DFT results

Ca(AsF6)2 [P-4m2], electrons | r²SCAN+SOC | S (600 K, doping 1e+18 cm⁻³) -562 μV/K | S (600 K, doping 1e+19 cm⁻³) -365 μV/K | S (600 K, doping 1e+20 cm⁻³) -179 μV/K | S (600 K, doping 1e+21 cm⁻³) -49 μV/K
trigonal CaCd₂As₂ [P-3m1, No. 164], n-type conduction | HSE06+SOC | S (600 K, doping 1e+18 cm⁻³) -296 μV/K | S (600 K, doping 1e+19 cm⁻³) -142 μV/K | S (600 K, doping 1e+20 cm⁻³) -79 μV/K
monoclinic Ba₃P₁₄ [P2₁/c, No. 14], n-type conduction | HSE06+SOC | S (600 K, doping 1e+18 cm⁻³) -666 μV/K | S (600 K, doping 1e+19 cm⁻³) -469 μV/K | S (600 K, doping 1e+20 cm⁻³) -277 μV/K | S (600 K, doping 1e+21 cm⁻³) -105 μV/K
monoclinic AgGe₂As₃ [Cc, No. 9], n-type conduction | r²SCAN+SOC (remark: The undoped crystal's own electrons and holes change the coefficient by 10 μV/K or more up to 10²⁰ per cm³ at 300 K, up to 10²⁰ at 600 K and up to 10²⁰ at 900 K, and the second set's often at heavier doping and lower temperature too. Those values, of which some even have their sign reversed, hang on the overlap, and on giving electrons and holes the same relaxation time. r2SCAN can close a real gap. HSE06 gives these bands no gap) | S (600 K, doping 1e+18 cm⁻³) 8 μV/K | S (600 K, doping 1e+19 cm⁻³) 6 μV/K | S (600 K, doping 1e+20 cm⁻³) -18 μV/K | S (600 K, doping 1e+21 cm⁻³) -50 μV/K
rhombohedral ZnAlAsS [R3m, No. 160], hole carriers | r²SCAN+SOC | S (600 K, doping 1e+18 cm⁻³) 560 μV/K | S (600 K, doping 1e+19 cm⁻³) 366 μV/K | S (600 K, doping 1e+20 cm⁻³) 198 μV/K | S (600 K, doping 1e+21 cm⁻³) 81 μV/K
orthorhombic MgHgSe₂ [Pmn2₁, No. 31], hole carriers | HSE06+SOC | S (600 K, doping 1e+18 cm⁻³) 559 μV/K | S (600 K, doping 1e+19 cm⁻³) 363 μV/K | S (600 K, doping 1e+20 cm⁻³) 185 μV/K | S (600 K, doping 1e+21 cm⁻³) 72 μV/K
tetragonal YTe₂ [P4/nmm, No. 129], hole carriers | r²SCAN+SOC (remark: The undoped crystal's own electrons and holes change the coefficient by 10 μV/K or more up to 10²⁰ per cm³ at 300 K, up to 10²¹ at 600 K and up to 10²¹ at 900 K, and the second set's often at heavier doping and lower temperature too. Those values hang on the overlap, and on giving electrons and holes the same relaxation time. r2SCAN can close a real gap) | S (600 K, doping 1e+20 cm⁻³) 1 μV/K | S (600 K, doping 1e+21 cm⁻³) 0 μV/K
trigonal Mg₂TeSe [P3m1, No. 156], hole carriers | r²SCAN+SOC | S (600 K, doping 1e+18 cm⁻³) 578 μV/K | S (600 K, doping 1e+19 cm⁻³) 380 μV/K | S (600 K, doping 1e+20 cm⁻³) 188 μV/K | S (600 K, doping 1e+21 cm⁻³) 57 μV/K
Er2Si2O7 [C2/m], electrons | HSE | S (600 K, doping 1e+18 cm⁻³) -492 μV/K | S (600 K, doping 1e+19 cm⁻³) -296 μV/K | S (600 K, doping 1e+20 cm⁻³) -123 μV/K
β-LiAl [Fd-3m, No. 227], hole carriers | HSE06+SOC | S (600 K, doping 1e+18 cm⁻³) -19 μV/K | S (600 K, doping 1e+19 cm⁻³) -19 μV/K | S (600 K, doping 1e+20 cm⁻³) -14 μV/K | S (600 K, doping 1e+21 cm⁻³) 31 μV/K
KLiPO3F·H2O [P21/c], electrons | HSE06+SOC | S (600 K, doping 1e+18 cm⁻³) -505 μV/K | S (600 K, doping 1e+19 cm⁻³) -309 μV/K | S (600 K, doping 1e+20 cm⁻³) -133 μV/K
tetragonal MgHgTe₂ [P-4m2, No. 115], n-type conduction | r²SCAN+SOC | S (600 K, doping 1e+18 cm⁻³) -305 μV/K | S (600 K, doping 1e+19 cm⁻³) -138 μV/K | S (600 K, doping 1e+20 cm⁻³) -84 μV/K
rhombohedral BaBiO₃, n-type conduction | HSE06+SOC | S (600 K, doping 1e+18 cm⁻³) -482 μV/K | S (600 K, doping 1e+19 cm⁻³) -313 μV/K | S (600 K, doping 1e+20 cm⁻³) -138 μV/K
rhombohedral BiScTe₃ [R3m, No. 160], n-type conduction | r²SCAN+SOC (remark: The undoped crystal's own electrons and holes change the coefficient by 10 μV/K or more up to 10¹⁹ per cm³ at 300 K, up to 10¹⁹ at 600 K and up to 10²⁰ at 900 K, and the second set's often at heavier doping and lower temperature too. Those values, of which some even have their sign reversed, hang on the gap, and on giving electrons and holes the same relaxation time. r2SCAN usually makes a gap too narrow. HSE06 gives these bands a gap of 0.02 eV) | S (600 K, doping 1e+19 cm⁻³) -54 μV/K | S (600 K, doping 1e+20 cm⁻³) -110 μV/K
monoclinic CuZnGaSe₃ [Cm, No. 8], n-type conduction | r²SCAN+SOC (remark: The undoped crystal's own electrons and holes change the coefficient by 10 μV/K or more up to 10¹⁸ per cm³ at 600 K and up to 10¹⁸ at 900 K, and the second set's often at heavier doping and lower temperature too. Those values hang on the gap, and on giving electrons and holes the same relaxation time. r2SCAN usually makes a gap too narrow. HSE06 gives these bands a gap of 1.17 eV) | S (600 K, doping 1e+18 cm⁻³) -271 μV/K | S (600 K, doping 1e+19 cm⁻³) -128 μV/K | S (600 K, doping 1e+20 cm⁻³) -67 μV/K
RbSbO2 [C2/c], electrons | r²SCAN+SOC | S (600 K, doping 1e+18 cm⁻³) -584 μV/K | S (600 K, doping 1e+19 cm⁻³) -386 μV/K | S (600 K, doping 1e+20 cm⁻³) -196 μV/K | S (600 K, doping 1e+21 cm⁻³) -60 μV/K
Ag3HfF7 [Cm], holes | r²SCAN+SOC (remark: The holes are so heavy that they may hop rather than move in bands, which the calculation assumes) | S (600 K, doping 1e+18 cm⁻³) 845 μV/K | S (600 K, doping 1e+19 cm⁻³) 647 μV/K | S (600 K, doping 1e+20 cm⁻³) 448 μV/K | S (600 K, doping 1e+21 cm⁻³) 248 μV/K
antifluorite Na2S [Fm-3m], holes | r²SCAN+SOC | S (600 K, doping 1e+18 cm⁻³) 876 μV/K | S (600 K, doping 1e+19 cm⁻³) 678 μV/K | S (600 K, doping 1e+20 cm⁻³) 480 μV/K | S (600 K, doping 1e+21 cm⁻³) 284 μV/K
tetragonal TbAsO₄ [I4₁/amd, No. 141], n-type conduction | HSE | S (600 K, doping 1e+18 cm⁻³) -480 μV/K | S (600 K, doping 1e+19 cm⁻³) -285 μV/K | S (600 K, doping 1e+20 cm⁻³) -115 μV/K
rhombohedral Ta₂Ru₃Sn₂ [R3m, No. 160], hole carriers | HSE06+SOC | S (600 K, doping 1e+18 cm⁻³) 626 μV/K | S (600 K, doping 1e+19 cm⁻³) 431 μV/K | S (600 K, doping 1e+20 cm⁻³) 250 μV/K | S (600 K, doping 1e+21 cm⁻³) 88 μV/K
monoclinic In₂S₅ [Cc, No. 9], n-type conduction | HSE06+SOC | S (600 K, doping 1e+18 cm⁻³) -444 μV/K | S (600 K, doping 1e+19 cm⁻³) -252 μV/K | S (600 K, doping 1e+20 cm⁻³) -94 μV/K
rhombohedral In₆WO₁₂ [R-3, No. 148], hole carriers | HSE06+SOC (remark: The holes are so heavy that they may hop rather than move in bands, which the calculation assumes) | S (600 K, doping 1e+18 cm⁻³) 867 μV/K | S (600 K, doping 1e+19 cm⁻³) 669 μV/K | S (600 K, doping 1e+20 cm⁻³) 471 μV/K | S (600 K, doping 1e+21 cm⁻³) 275 μV/K
rhombohedral Sr₂TeS [R-3m, No. 166], n-type conduction | HSE06+SOC | S (600 K, doping 1e+18 cm⁻³) -576 μV/K | S (600 K, doping 1e+19 cm⁻³) -379 μV/K | S (600 K, doping 1e+20 cm⁻³) -191 μV/K | S (600 K, doping 1e+21 cm⁻³) -58 μV/K
triclinic BOS [P1, No. 1], n-type conduction | r²SCAN+SOC | S (600 K, doping 1e+18 cm⁻³) -734 μV/K | S (600 K, doping 1e+19 cm⁻³) -536 μV/K | S (600 K, doping 1e+20 cm⁻³) -337 μV/K | S (600 K, doping 1e+21 cm⁻³) -134 μV/K
tetragonal InAlP₂ [I-42d, No. 122], n-type conduction | HSE06+SOC | S (600 K, doping 1e+18 cm⁻³) -529 μV/K | S (600 K, doping 1e+19 cm⁻³) -337 μV/K | S (600 K, doping 1e+20 cm⁻³) -181 μV/K | S (600 K, doping 1e+21 cm⁻³) -73 μV/K
orthorhombic Ca₂BiVO₆ [Cmc2₁, No. 36], n-type conduction | r²SCAN+SOC (remark: The electrons are so heavy that they may hop rather than move in bands, which the calculation assumes) | S (600 K, doping 1e+18 cm⁻³) -820 μV/K | S (600 K, doping 1e+19 cm⁻³) -622 μV/K | S (600 K, doping 1e+20 cm⁻³) -424 μV/K | S (600 K, doping 1e+21 cm⁻³) -225 μV/K
orthorhombic Sr₂Bi₂O₇ [Imma, No. 74], n-type conduction | r²SCAN+SOC (remark: The undoped crystal's own electrons and holes change the coefficient by 10 μV/K or more up to 10¹⁸ per cm³ at 900 K, and the second set's often at heavier doping and lower temperature too. Those values hang on the gap, and on giving electrons and holes the same relaxation time. r2SCAN usually makes a gap too narrow. HSE06 gives these bands a gap of 1.71 eV) | S (600 K, doping 1e+18 cm⁻³) -434 μV/K | S (600 K, doping 1e+19 cm⁻³) -242 μV/K | S (600 K, doping 1e+20 cm⁻³) -88 μV/K
tetragonal Zn₂TeSe [I-42d, No. 122], hole carriers | HSE06+SOC | S (600 K, doping 1e+18 cm⁻³) 575 μV/K | S (600 K, doping 1e+19 cm⁻³) 379 μV/K | S (600 K, doping 1e+20 cm⁻³) 197 μV/K | S (600 K, doping 1e+21 cm⁻³) 70 μV/K
cubic YOF [F-43m, No. 216], hole carriers | r²SCAN+SOC | S (600 K, doping 1e+18 cm⁻³) 959 μV/K | S (600 K, doping 1e+19 cm⁻³) 760 μV/K | S (600 K, doping 1e+20 cm⁻³) 562 μV/K | S (600 K, doping 1e+21 cm⁻³) 365 μV/K
hexagonal Cd(OH)Cl [P6₃mc, No. 186], hole carriers | r²SCAN+SOC | S (600 K, doping 1e+18 cm⁻³) 836 μV/K | S (600 K, doping 1e+19 cm⁻³) 638 μV/K | S (600 K, doping 1e+20 cm⁻³) 439 μV/K | S (600 K, doping 1e+21 cm⁻³) 241 μV/K
trigonal WMo₂Se₄S₂ [P3m1, No. 156], hole carriers | HSE06+SOC | S (600 K, doping 1e+18 cm⁻³) 617 μV/K | S (600 K, doping 1e+19 cm⁻³) 420 μV/K | S (600 K, doping 1e+20 cm⁻³) 232 μV/K | S (600 K, doping 1e+21 cm⁻³) 82 μV/K
beta-MgMoO₄, hole carriers | HSE06+SOC (remark: The holes are so heavy that they may hop rather than move in bands, which the calculation assumes) | S (600 K, doping 1e+18 cm⁻³) 807 μV/K | S (600 K, doping 1e+19 cm⁻³) 609 μV/K | S (600 K, doping 1e+20 cm⁻³) 411 μV/K | S (600 K, doping 1e+21 cm⁻³) 218 μV/K